{"formula": "Rb4SnO3", "sg": "Cc", "xc": "r2SCAN+rVV10 shifted to the HSE06 gap", "b-axis refractive index at 589 nm": 1.98, "refractive index at 589 nm for light polarized at 17° to a": 2.02, "589 nm refractive index for polarization 41° off the c-axis": 2.06}
{"formula": "rhombohedral CuAlO2 (01-12)/cubic CdTe (100) stack", "xc": "r2SCAN+rVV10 with HSE06 band edges", "Ev(CuAlO2) - Ev(CdTe) [eV]": -1.11, "Ec(CuAlO2) - Ec(CdTe) [eV]": 1.10}
{"formula": "indium tantalate (InTaO4)", "sg": "Cmmm, No. 65", "xc": "r²SCAN", "effective electron mass in the c direction [mₑ]": 0.51, "electron effective mass along [100] [mₑ]": 0.95, "b-axis electron effective mass [mₑ]": 1.3}
{"formula": "TaMnPt2", "sg": "Pmmm, No. 47", "xc": "r²SCAN", "NN Mn–Pt separation [Å]": 2.78, "dNN(Pt–Pt) [Å]": 2.78, "NN Ta–Pt separation [Å]": 2.79}
{"formula": "NpCr2Ge2", "sg": "I4/mmm, No. 139", "xc": "r2SCAN+SOC", "average DOS within approximately ±0.2 eV of the Fermi level [states/eV per atom]": 0.471, "largest on-site spin moment [μB]": 3.502, "max. abs. orbital moment on a single atom [μB]": 2.384}
{"formula": "amorphous Ge24Sb8Te68", "xc": "r2SCAN+rVV10", "remark": "a learned potential made the glass", "harmonic cV at 100 K [J/(g K)]": 0.177, "harmonic cV at 150 K [J/(g K)]": 0.197, "harmonic cV at 200 K [J/(g K)]": 0.206, "harmonic cV at 250 K [J/(g K)]": 0.210, "harmonic cV at 300 K [J/(g K)]": 0.213, "harmonic cV at 400 K [J/(g K)]": 0.215}
{"formula": "CaPtGeSi2", "sg": "I4mm, No. 107", "xc": "r²SCAN", "magnitude of e²qQ/h at the Ge site [MHz]": 38.8, "highest Ge NQR frequency [MHz]": 6.46, "electric field gradient (EFG) Vzz at silicon nuclei [×10²¹ V/m²]": 4.89}
{"formula": "Hf6Fe5Zn", "sg": "Immm, No. 71", "xc": "r²SCAN", "Hf 5d partial density of states at the Fermi level per eV per Hf atom": 0.43, "Fe 3d partial density of states at the Fermi level per eV per Fe atom": 0.47, "Zn 3d partial density of states at the Fermi level per eV per Zn atom": 0.019}
{"formula": "Y3S4", "sg": "I4/mmm, No. 139", "xc": "r²SCAN", "width of the hyperbolic region [eV]": 0.32, "interband ε2 averaged over 800–2500 nm": 0.23}
{"formula": "delafossite copper scandium oxide", "sg": "R-3m, No. 166", "case": "missing O atom (v_O)", "xc": "r2SCAN with HSE06 band edges", "remark": "further charges may be stable", "(1+/2+) double donor level above the valence band [eV]": 0.74, "(1+/2+) double donor level below the conduction band [eV]": 2.86, "(0/1+) donor level above the valence band [eV]": 1.18, "(0/1+) donor level below the conduction band [eV]": 2.41, "(2−/0) transition level above the valence band [eV]": 2.99, "(2−/0) transition level below the conduction band [eV]": 0.61}
{"formula": "strontium metaphosphate (SrP2O6)", "sg": "P21/c, No. 14", "case": "(0 1 1) surface plane, outermost layer O, subsurface PO2, from the bulk band edges", "xc": "HSE", "E_vac − E_CBM [eV]": 1.66}
{"formula": "Ca2Mg3Cu", "sg": "P63/mmc", "xc": "r²SCAN", "width of the hyperbolic region [eV]": 0.00, "interband ε2 averaged over 800–2500 nm": 38}
{"formula": "MgCoSn3", "sg": "C2/m, No. 12", "xc": "r²SCAN", "Bader partial charge averaged over Mg sites [e]": 1.52, "Bader partial charge averaged over Co sites [e]": -1.07, "Bader partial charge averaged over Sn sites [e]": -0.15}
{"formula": "Mg3Hf2Zr2", "sg": "Cmmm, No. 65", "xc": "r²SCAN", "unscreened plasma energy of the conduction electrons [eV]": 3.52, "lowest bare plasma energy over all polarisations [eV]": 2.25, "lowest volume plasmon energy Ep [eV]": 13.39, "Q_LSP (−ε′/ε″) at 633 nm": 0.37, "solar-weighted absorptance of an optically thick sample [%]": 34, "luminous transmittance T_lum for a 10 nm thin film [%]": 16}
{"formula": "Co2Al2Si", "sg": "P-3m1, No. 164", "case": "uniaxial strain ∥ [0001]: +2%", "xc": "GGA-PBEsol", "softest optical mode frequency at q = 0 (negative if unstable) [1/cm]": 223.9}
{"formula": "Ruddlesden–Popper NaPrTiO4", "case": "n-type conduction", "xc": "r2SCAN+SOC", "Seebeck coefficient S at T = 600 K and doping concentration 1e+18 cm⁻³ [μV K⁻¹]": -626, "Seebeck coefficient S at T = 600 K and doping concentration 1e+19 cm⁻³ [μV K⁻¹]": -428, "Seebeck coefficient S at T = 600 K and doping concentration 1e+20 cm⁻³ [μV K⁻¹]": -230, "Seebeck coefficient S at T = 600 K and doping concentration 1e+21 cm⁻³ [μV K⁻¹]": -55}
{"formula": "MgSc2SnO", "sg": "P4/mmm", "xc": "r²SCAN", "mass density [g cm⁻³]": 4.260, "average nearest-neighbor distance [Å]": 2.419, "lattice parameter along the a axis [Å]": 4.280, "unit cell dimension c [Å]": 5.297, "mean distance between the tin site and the 2 closest atoms [Å]": 2.648}
{"formula": "HfVO4", "sg": "P2/c, No. 13", "xc": "r2SCAN+U shifted to the HSE06 gap", "n∞": 2.26, "ε_inf": 5.10, "refractive index at 589 nm": 2.32, "static electronic birefringence": 0.133, "Δn at 589 nm": 0.145, "Abbe's number": 25}
{"formula": "GaSbS", "sg": "Cmc21", "xc": "r2SCAN+rVV10", "4s-projected electron count per Ga site in the occupied bands": 1.1, "Ga 4s-band center vs. EF (occupied states) [eV]": -7.77, "4p-projected electron count per Ga site in the occupied bands": 1.7, "5s-projected electron count per Sb site in the occupied bands": 1.7, "Sb 5s-band center vs. EF (occupied states) [eV]": -9.09, "5p-projected electron count per Sb site in the occupied bands": 3.2}
{"formula": "WMo3Se3Te5", "sg": "P3m1, No. 156", "case": "Br incorporated on the Se sublattice (Br_Se) (site 2 of 3), 1 out of 9", "xc": "rev-vdW-DF2", "substitution energy E_sub [eV]": 0.77}
{"formula": "GaSe monolayer contacted by Y (0001)", "xc": "r2SCAN+rVV10", "remark": "the sheet didn't stay whole", "work of separation without relaxation [J/m²]": 4.580, "interfacial separation d_int [Å]": 1.876, "WF of the contact [eV]": 3.238, "sheet-induced vacuum level shift [eV]": 2.279}
{"formula": "RuCu4Al3", "sg": "P3m1", "xc": "GGA-PBEsol", "remark": "without LO-TO splitting", "highest phonon wavenumber at q = 0 (without LO–TO splitting) [1/cm]": 369}
{"formula": "MgRuRhSb", "sg": "F-43m, No. 216", "xc": "r²SCAN", "ε2^inter(3 eV)": 15, "ε2^inter(5 eV)": 11}
{"formula": "K3AuCl6", "sg": "P21/c", "xc": "r2SCAN+rVV10", "energy above the hull (EAH) [meV atom⁻¹]": 32, "cohesive energy (E_coh) [eV atom⁻¹]": 3.03, "mass density [g cm⁻³]": 3.16, "ΔEf with SOC [eV atom⁻¹]": -1.587}
{"formula": "Nd2CuGe2O8", "sg": "Cm, No. 8", "xc": "r²SCAN", "11 component of the elastic stiffness tensor in Voigt notation [GPa]": 176, "12 component of the elastic stiffness tensor in Voigt notation [GPa]": 93.4, "13 component of the elastic stiffness tensor in Voigt notation [GPa]": 72.9, "22 component of the elastic stiffness tensor in Voigt notation [GPa]": 262, "23 component of the elastic stiffness tensor in Voigt notation [GPa]": 71.3, "33 component of the elastic stiffness tensor in Voigt notation [GPa]": 127}
{"formula": "BeHgGe2As4", "sg": "I-4", "xc": "r²SCAN", "hole effective mass (harmonic mean over directions) [mₑ]": 0.081}
{"formula": "AgAlGeSe4", "sg": "I-4", "xc": "r²SCAN", "electronic band gap at the r2SCAN level without SOC [eV]": 1.82, "experimental value": "AgAlGeSe4 (phase not stated): band gap = 2.02 eV"}
{"formula": "Ta4N5", "sg": "I4/m, No. 87", "case": "Se incorporated on the N sublattice (Se_N) (5-fold site), 1 out of 20", "xc": "HSE", "remark": "doubtful: it includes the strain energy of another functional's geometry", "substitution energy E_sub [eV]": 4.14}
{"formula": "β-molybdenum disilicide(10-10) surface", "case": "outermost layer 2 Si, subsurface Si, from the bulk band edges", "xc": "r²SCAN", "surface ionization potential (IP) [eV]": 4.39}
{"formula": "NiPtF6", "sg": "R-3", "xc": "HSE", "magnitude of the largest Ni magnetic moment within atomic spheres [μB]": 1.76}
{"formula": "CoClF2", "sg": "P-1, No. 2", "xc": "r2SCAN+U+rVV10", "volume [Å³ per atom]": 16.2}
{"formula": "CaSn5Se6", "sg": "C2/m", "case": "holes", "xc": "r2SCAN+SOC", "remark": "The undoped crystal's own electrons and holes change the coefficient by 10 μV/K or more up to 10¹⁹ per cm³ at 600 K and up to 10¹⁹ at 900 K, and the second set's often at heavier doping and lower temperature too. Those values hang on the gap, and on giving electrons and holes the same relaxation time. r2SCAN usually makes a gap too narrow. HSE06 gives these bands a gap of 0.35 eV", "Seebeck coefficient S at T = 900 K and doping concentration 1e+18 cm⁻³ [μV K⁻¹]": 38, "Seebeck coefficient S at T = 900 K and doping concentration 1e+19 cm⁻³ [μV K⁻¹]": 181, "Seebeck coefficient S at T = 900 K and doping concentration 1e+20 cm⁻³ [μV K⁻¹]": 214, "Seebeck coefficient S at T = 900 K and doping concentration 1e+21 cm⁻³ [μV K⁻¹]": 87}